Computed values

When Ga8SnO12F4 (C2/m) is calculated with rev-vdW-DF2, the total spin moment is 0.00 μB/formula unit.
When BiTiNbO6 (P1, triclinic) is calculated with r2SCAN+U, the total spin moment is 0.00 μB/formula unit.
We ran r2SCANh on SrGa2O4 (P21/c) and found that its total spin moment is 0.00 μB/formula unit.
We ran r2SCAN meta-GGA on Y3FeIn2Al3 (P-62m) and found that its total spin moment is 0.00 μB/formula unit.
We ran r2SCAN meta-GGA on W3CrB4 (Imm2, orthorhombic) and found that its total spin moment is 0.00 μB/formula unit.
We ran r2SCAN meta-GGA on Al2Hf3N5 (I4/mmm) and found that its total spin moment is 0.00 μB/formula unit.
When CePaTe4 (Imm2, orthorhombic) is calculated with r2SCAN+rVV10, the total spin moment is 2.00 μB/formula unit.
We ran PBE+U on RbBe3CoF9 (P-6c2, hexagonal) (remark: another spin order may be lower) and found that its total spin moment is 3.00 μB/formula unit.
When ZrNb5C6 (C2/m) is calculated with DFT-LDA, the total spin moment is 0.00 μB/formula unit.
We ran r2SCAN+rVV10 on Al2Te5 (C2/c) and found that its total spin moment is 0.00 μB/formula unit.
When CrTiNbN3 (P3m1) is calculated with WC (remark: another spin order may be lower), the total spin moment is 2.22 μB/formula unit.
When orthoferrite YbFeO3 (Pnma, orthorhombic) is calculated with RPBE, the total spin moment is 0.52 μB/formula unit.
We ran HSEsol on double perovskite Cs2AgGaBr6 and found that its total spin moment is 0.00 μB/formula unit.
We ran r2SCAN meta-GGA on tetragonal Mn2FeGa and found that its total spin moment is 0.95 μB/formula unit.
We ran HSE06 hybrid DFT on Rb2SnTe3 (P-1, triclinic) and found that its total spin moment is 0.00 μB/formula unit.
We ran r2SCAN meta-GGA on MgTiCu4In2 (P4/mmm, tetragonal) and found that its total spin moment is 0.00 μB/formula unit.
When half-Heusler MnPtSn (F-43m) is calculated with AM05, the total spin moment is 3.5 μB/formula unit.
When CaPdIn (Pnma, orthorhombic) is calculated with r2SCAN meta-GGA, the total spin moment is 0.00 μB/formula unit.
When FeRuO3F2 (P-1) is calculated with r2SCAN meta-GGA, the total spin moment is 2.00 μB/formula unit.
We ran HSE06 hybrid DFT on CeGd2In3 (P4/mmm, tetragonal) (remark: another spin order may be lower) and found that its total spin moment is 16.65 μB/formula unit.
We ran DFT-LDA on ScCu4Ga (F-43m, cubic) and found that its total spin moment is 0.00 μB/formula unit.
When Na2IrO4 (C2/c, monoclinic) is calculated with r2SCAN+rVV10, the total spin moment is 0.00 μB/formula unit.
When Fe2Pd6Ga (Fmmm) is calculated with r2SCAN meta-GGA, the total spin moment is 7.99 μB/formula unit.
When VFeP (Pnma, orthorhombic) is calculated with r2SCAN meta-GGA, the total spin moment is 0.00 μB/formula unit.
When KAuTl4Se2 (I4/mcm, tetragonal) is calculated with r2SCAN+rVV10, the total spin moment is 0.00 μB/formula unit.
We ran DFT-LDA on Cr2Co3Cu (P4/mmm, tetragonal) and found that its total spin moment is 0.03 μB/formula unit.
When Lu9Al7O24 (R-3c, rhombohedral) is calculated with HSE06 hybrid DFT, the total spin moment is 0.00 μB/formula unit.
We ran r2SCAN meta-GGA on HfV2Pd8 (C2/m) and found that its total spin moment is 0.00 μB/formula unit.
When NaCrP2S7 (C2) is calculated with r2SCAN meta-GGA, the total spin moment is 0.00 μB/formula unit.
When Rb2Cd3In (Pmma, orthorhombic) is calculated with r2SCAN meta-GGA, the total spin moment is 0.00 μB/formula unit.
When SrNiP (P-6m2, hexagonal) is calculated with r2SCAN meta-GGA, the total spin moment is 0.00 μB/formula unit.
We ran r2SCAN meta-GGA on Sr7GeTa32O88 (P312, trigonal) and found that its total spin moment is 0.00 μB/formula unit.